Simulation summary

Zr2Ni2Zn3 [C2/m] by DFT (r2SCAN) → unit cell volume 212.5 Å³, number of atoms in the cell 14, volume per atom 15.18 Å³
BaAcGaO4 [I4mm] by MACE-MPA-0 (machine-learned potential) → unit cell volume (Z = 2) 211.1 Å³
MgBeSi2P4 [I-4] by HSE03 → conventional cell volume (Z = 2) 298.4 Å³
CaIn4Te3 [I4/mcm] by hybrid DFT (HSE06) → volume of the unit cell 984.6 Å³, number of atoms in the cell 32
ordered CaAuAs0.5P0.5 [P3m1] by vdW-DF-cx → unit cell volume (6 atoms) 127.0 Å³
Fe3NiAs4 [Pm] by DFT (r2SCAN) → unit cell volume 112.3 Å³, number of atoms in the cell 8
Na4GaI5 [C2/m] by DFT (PBEsol) → unit cell volume (Z = 2) 661.8 Å³, volume per atom 33.09 Å³
InYS2 [Cmme] by DFT (PBEsol) → cell volume V (Z = 4) 343.1 Å³